Computed values

Crystal & Space group & Case & Functional & Workfunction [eV] \\
\hline
LaMn$_{2}$N$_{2}$(10$\bar{1}$0) & P$\bar{3}$m1 & - & r2SCAN meta-GGA & 2.70 \\
monoclinic barium iridate(20$\bar{1}$) & C2/m & terminated by 2 O (out of IrO$_{2}$), with Ir beneath & r2SCAN meta-GGA & 4.52 \\
AgCu$_{6}$(015) & Immm & - & r2SCAN meta-GGA & 4.62 \\
antiperovskite AlCY$_{3}$(110) & - & terminated by a half layer of Y, with YAlC beneath & r2SCAN meta-GGA & 2.30 \\
N$_{5}$Nb$_{4}$(110) & I4/m & NbN-terminated, with NbN beneath & r2SCAN meta-GGA & 2.98 \\
SbScY(100) & P4/nmm & terminated by a half layer of SbScY, with SbScY beneath & r2SCAN meta-GGA & 3.62 \\
In$_{5}$Te$_{3}$(010) & Cmcm & - & r²SCAN+rVV10 & 4.49 \\
AsBa$_{4}$Br$_{2}$S(111) & P2/m & - & r²SCAN+rVV10 & 1.52 \\
B$_{2}$Ir$_{3}$(011) & Imma & terminated by a half layer of Ir, with IrB beneath & r2SCAN meta-GGA & 4.95 \\
Ge$_{2}$MoSi$_{4}$Ti$_{2}$(001) & C222 & 6.5 Å thick & GGA-PBEsol & 3.82 \\
Ag$_{3}$Au$_{2}$Rb(10$\bar{1}$0) & P6/mmm & - & r2SCAN meta-GGA & 2.51 \\
Ag$_{2}$Cr$_{2}$MnS$_{6}$(010) & C2/m & 5.1 Å thick & GGA-PBEsol & 5.11 \\